Calculations on tetragonal In3IrAu2 [P4/mmm] with rMS-RPBEl yield a unit-cell volume (Z = 1) of 112.4 Å³. Calculations on tetragonal Li2IrN [P4/mmm] with r2SCAN yield a unit-cell volume (4 atoms) of 64.84 Å³. With r²SCAN+rVV10, we obtain for orthorhombic Lu(OH)2Cl [Pnma] a unit-cell volume of 269.3 Å³, a number of formula units Z of 4 and a volume per atom of 11.22 Å³. With PET-OMat-S (machine-learned potential), we obtain for hexagonal TaNbPd6 [P-6m2] a unit-cell volume of 124.6 Å³, a number of formula units Z of 1 and a volume per atom of 15.58 Å³. With PBEsol, we obtain for hexagonal Zr3C [P6_3/mmc] a unit-cell volume of 145.4 Å³ and a number of formula units Z of 2. With PBEsol, we obtain for tetragonal HfZr2NbO8 [P-4m2] a unit-cell volume of 129.7 Å³ and a number of atoms in the cell of 12. Calculations on rhombohedral PbTiO3 [R3m] with PBEsol yield a unit-cell volume (hexagonal axes) of 184.7 Å³ and a number of atoms in the cell of 15. With r²SCAN+rVV10, we obtain for orthorhombic Be4SnS4 [Imm2] a unit-cell volume (36 atoms) of 580.0 Å³.